Simulation summary

GGA-PBEsol run on B5P2AsSb2 (R3m) finished: volume of the conventional unit cell (hexagonal axes) = 868.8 Å³, number of atoms in the cell = 60, volume per atom = 14.48 Å³
HSE06+D3 run on ZnInGaO4 (P21/m) finished: volume of the conventional unit cell (Z = 2) = 160.7 Å³, volume per atom = 11.48 Å³